DFT results

formula	symmetry	theory	unit cell volume [Å³]	number of formula units Z	volume per atom [Å³]
TaSnS2Se2	P3m1	PBE+D3(BJ)	131.3	1	21.88